* C21H16ClNO (P-1): r2SCAN+rVV10 theoretical band-gap energy 2.5 eV
* Pm-3m ZrIr3(111) on Pm-3m TiIr3(111): r2SCAN+rVV10 work of separation 6.09 J/m2, smallest cross-interface atomic separation 2.70 angstrom, ΔΦ (ZrIr3 relative to TiIr3) -0.273 eV
* C4H10N16O8 (P-1): r2SCAN+rVV10 elastic stiffness C11 38.2 GPa, elastic stiffness C12 9.3 GPa, elastic stiffness C13 18.4 GPa, elastic stiffness C22 30.6 GPa, elastic stiffness C23 10.7 GPa, elastic stiffness C33 90.3 GPa
* Co4NiRhIr2 (P4/mmm): r²SCAN elastic stiffness C11 315 GPa, elastic stiffness C12 174 GPa, elastic stiffness C13 199 GPa, elastic stiffness C33 315 GPa, elastic stiffness C44 147 GPa, elastic stiffness C66 153 GPa
* BaS2 (Cmce), temperature: 600, bands: hse06, doping: 21: Boltzmann transport at a constant relaxation time (r2SCAN's bands fitted to HSE06's, with spin-orbit coupling) thermoelectric power for 10²¹ electrons/cm³ at 600 K assuming a constant relaxation time -215 μV K⁻¹, electron transport effective mass at 600 K and a carrier density of 10²¹ cm⁻³ 1.09 m_0, electron complexity factor at 600 K and n = 10²¹ cm⁻³ 11.2, power factor S²σ at optimal electron doping at 600 K for a relaxation time of 10 fs 119.0 μW/(cm K²), maximum n-type power factor along the best axis at 600 K (τ = 10 fs) 333.8 μW/(cm K²), ratio of the maximum n-type power factor along the best axis to the worst-axis power factor at the same carrier concentration and 600 K 33.3
* melt-quenched amorphous 28.7La2O3-52.9SiO2-18.4Al2O3 (mol%): r2SCAN+rVV10 (remark: a learned potential made the glass) Cahill–Pohl κ_min at 300 K 0.89 W m-1 K-1, Cahill minimum lattice thermal conductivity κ_min at high temperature 1.0 W m-1 K-1, speed of sound (longitudinal) 5.08 km/s, shear wave speed 2.65 km/s
* SnGe2Te2Se (Cmc21): HSE06 theoretical band gap of the monolayer 2.01 eV
* Ti3Mo3Ge2Si (P-62m): r²SCAN distance between the nearest molybdenum and silicon atoms 2.45 angstrom, distance between the nearest molybdenum and germanium atoms 2.63 angstrom, distance between the nearest titanium and silicon atoms 2.67 angstrom
* Cd2Si(P2O7)2 (C2/c): r²SCAN heat of formation -2.3 eV/atom
* GaNb4Te6Se2 (Imm2): r2SCAN+rVV10 main component Vzz of the EFG tensor at Ga -1.76 ×10²¹ V/m², EFG asymmetry parameter η at the Ga site 0.66, magnitude of the Ga quadrupole coupling constant 7.29 MHz, frequency of the uppermost Ga NQR line 3.90 MHz, main component Vzz of the EFG tensor at Se -2.50 ×10²¹ V/m², EFG asymmetry parameter η at the Se site 0.40
* Y3Ag3SbS8 (R-3m), 121Sb Mössbauer spectrum: r²SCAN chemical isomer shift of antimony with respect to InSb -3.52 mm/s, Sb quadrupole coupling constant 1.31 mm/s, main component Vzz of the EFG tensor at Sb -2.99 ×10²¹ V/m², EFG asymmetry parameter η at the Sb site 0.00
* Hg2(AsO4)F (C2/c), H_i: r2SCAN with HSE06 band edges transition level ε(0/+) measured from the VBM 2.18 eV, donor ionization energy (0/+) 0.03 eV